Within r2SCAN, NiCu₅Al₂ [Pbam] is found to have an energy above hull of 37 meV/atom, a cohesive energy of 4.15 eV/atom, a states at Fermi level of 0.37 per eV per atom, an unenhanced Sommerfeld coefficient of 6.96 mJ/(mol K²) and a density of 7.53 g/cm³. BaAg₂Zn [R3̄m] was studied in r2SCAN, where its energy above hull equals 45 meV/atom, its cohesive energy equals 2.53 eV/atom, its states at Fermi level equals 0.49 per eV per atom, its unenhanced Sommerfeld coefficient equals 4.60 mJ/(mol K²) and its density equals 6.59 g/cm³. Within r2SCAN, Sc₂ZnAs [Amm2] is found to have an energy above hull of 102 meV/atom, a cohesive energy of 4.00 eV/atom, a states at Fermi level of 0.60 per eV per atom, an unenhanced Sommerfeld coefficient of 5.68 mJ/(mol K²) and a density of 5.04 g/cm³. Within r2SCAN, Ni₇Sn₃ [C2/m] is found to have an energy above hull of 77 meV/atom, a cohesive energy of 4.32 eV/atom, a states at Fermi level of 0.52 per eV per atom, an unenhanced Sommerfeld coefficient of 12.3 mJ/(mol K²), a density of 9.67 g/cm³ and a formation energy with spin-orbit coupling of -0.083 eV/atom. Within r2SCAN, TiNbMo₆ [P4/mmm] is found to have an energy above hull of 25 meV/atom, a cohesive energy of 5.72 eV/atom, a states at Fermi level of 0.57 per eV per atom, an unenhanced Sommerfeld coefficient of 10.72 mJ/(mol K²) and a density of 9.39 g/cm³. YFe₂B₂ [P1̄] was studied in r2SCAN, where its energy above hull equals 61 meV/atom, its cohesive energy equals 5.49 eV/atom, its states at Fermi level equals 0.49 per eV per atom, its unenhanced Sommerfeld coefficient equals 5.75 mJ/(mol K²) and its density equals 5.93 g/cm³. NbPd₃ [P6₃/mmc] was studied in r2SCAN, where its energy above hull equals 30 meV/atom, its cohesive energy equals 5.10 eV/atom, its states at Fermi level equals 0.56 per eV per atom, its unenhanced Sommerfeld coefficient equals 5.28 mJ/(mol K²) and its density equals 11.18 g/cm³. Within r2SCAN, MgInGa₄ [Immm] is found to have an energy above hull of 83 meV/atom, a cohesive energy of 2.57 eV/atom, a states at Fermi level of 0.34 per eV per atom, an unenhanced Sommerfeld coefficient of 4.74 mJ/(mol K²) and a density of 5.71 g/cm³. ScMgPt₄Si₂ [Amm2] was studied in r2SCAN, where its energy above hull equals 24 meV/atom, its cohesive energy equals 5.73 eV/atom, its states at Fermi level equals 0.28 per eV per atom, its unenhanced Sommerfeld coefficient equals 5.20 mJ/(mol K²), its density equals 11.98 g/cm³ and its formation energy with spin-orbit coupling equals -0.978 eV/atom. Within r2SCAN, Hf₂Ti₃N₄ [P3̄m1] is found to have an energy above hull of 65 meV/atom, a cohesive energy of 6.84 eV/atom, a states at Fermi level of 0.37 per eV per atom, an unenhanced Sommerfeld coefficient of 7.92 mJ/(mol K²), a density of 8.96 g/cm³ and a formation energy with spin-orbit coupling of -1.731 eV/atom. Within r2SCAN, TiSn₂V₂S₆ [C2/m] is found to have an energy above hull of 82 meV/atom, a cohesive energy of 4.49 eV/atom, a states at Fermi level of 0.26 per eV per atom, an unenhanced Sommerfeld coefficient of 6.6 mJ/(mol K²), a density of 4.15 g/cm³ and a formation energy with spin-orbit coupling of -1.007 eV/atom. Ti₂WPt [P4/mmm] was studied in r2SCAN, where its energy above hull equals 39 meV/atom, its cohesive energy equals 6.33 eV/atom, its states at Fermi level equals 0.65 per eV per atom, its unenhanced Sommerfeld coefficient equals 6.12 mJ/(mol K²), its density equals 12.58 g/cm³ and its formation energy with spin-orbit coupling equals -0.559 eV/atom.